Simulation summary

hexagonal Zn2CuCa2P3 in #194, wavelength: 248 by HSE06 with independent particles, at long wavelengths → long-wavelength refractive index (HSE06-IPA) 2.99, zero-frequency IPA birefringence from the HSE06 band structure 0.024